We ran DFT (r2SCAN) on Er3Rh3Ga8 (No. 71) and found that its 11 component of the elastic stiffness tensor in Voigt notation is 185 GPa, its 12 component of the elastic stiffness tensor in Voigt notation is 77.9 GPa, its 13 component of the elastic stiffness tensor in Voigt notation is 70.2 GPa, its 22 component of the elastic stiffness tensor in Voigt notation is 156 GPa, its 23 component of the elastic stiffness tensor in Voigt notation is 81.0 GPa and its 33 component of the elastic stiffness tensor in Voigt notation is 171 GPa. When La2SiO4(CN2) (No. 2) is calculated with DFT (r2SCAN), the 45 component of the elastic stiffness tensor in Voigt notation is 3.7 GPa, the 46 component of the elastic stiffness tensor in Voigt notation is 3.9 GPa and the 56 component of the elastic stiffness tensor in Voigt notation is 7.9 GPa. We ran DFT (r2SCAN) on monoclinic double perovskite Sr2InNbO6 and found that its 11 component of the elastic stiffness tensor in Voigt notation is 256 GPa, its 12 component of the elastic stiffness tensor in Voigt notation is 115 GPa, its 13 component of the elastic stiffness tensor in Voigt notation is 112 GPa, its 22 component of the elastic stiffness tensor in Voigt notation is 252 GPa, its 23 component of the elastic stiffness tensor in Voigt notation is 100 GPa and its 33 component of the elastic stiffness tensor in Voigt notation is 265 GPa. We ran r²SCAN+U on rubidium manganate(VI) (No. 62) and found that its 44 component of the elastic stiffness tensor in Voigt notation is 12.3 GPa, its 55 component of the elastic stiffness tensor in Voigt notation is 16.0 GPa and its 66 component of the elastic stiffness tensor in Voigt notation is 15.0 GPa.